LaYGaAl (Amm2) by r2SCAN → net magnetization 0.043 T, degree of spin polarisation at the Fermi energy 6 %
Fe$_{2}$Co$_{3}$Ge (P-3m1, no. 164) by r2SCAN → net magnetization 1.84 T, degree of spin polarisation at the Fermi energy 72 %
CdPaBr$_{6}$ (C2/m, no. 12) by r²SCAN+rVV10 → net magnetization 0.044 T
Gd$_{7}$YO$_{12}$ (I2$_{1}$2$_{1}$2$_{1}$, no. 24) by r2SCAN → net magnetization 0.26 T
RbKCuF6 (P312) by r2SCAN → net magnetization 0.068 T
Zn$_{2}$Mn$_{3}$O$_{8}$ (P6$_{3}$mc, no. 186) by r²SCAN+U → net magnetization 0.79 T
HfVSe4 (P2/m) by r²SCAN+rVV10 → net magnetization 0.095 T, degree of spin polarisation at the Fermi energy 57 %
Y$_{3}$SiO (Pnma, no. 62) by r2SCAN → net magnetization 0.11 T, degree of spin polarisation at the Fermi energy 24 %
Li$_{2}$BaNpF$_{8}$ (C2, no. 5) by r²SCAN+U → net magnetization 0.21 T
Y$_{2}$ZrCo$_{9}$ (R-3m, no. 166) by r2SCAN → net magnetization 0.81 T, degree of spin polarisation at the Fermi energy -59 %
BaFeAsO (P4/nmm) by r2SCAN → net magnetization 0.040 T, degree of spin polarisation at the Fermi energy -71 %
Cs$_{4}$RbAg$_{3}$F$_{12}$ (I4/mmm, no. 139) by r2SCAN → net magnetization 0.061 T, degree of spin polarisation at the Fermi energy -16 %
Ni$_{5}$Pt$_{6}$Al (C2/m, no. 12) by r2SCAN → net magnetization 0.44 T, degree of spin polarisation at the Fermi energy -55 %
EuCu3Mn4O12 (Im-3) by r²SCAN+U → net magnetization 0.22 T, degree of spin polarisation at the Fermi energy -12 %
Ti4Zn3 (P6/mmm) by r2SCAN → net magnetization 0.11 T, degree of spin polarisation at the Fermi energy -10 %
Ce$_{4}$O$_{4}$S$_{3}$ (Pbam, no. 55) by r2SCAN → net magnetization 0.027 T, degree of spin polarisation at the Fermi energy 37 %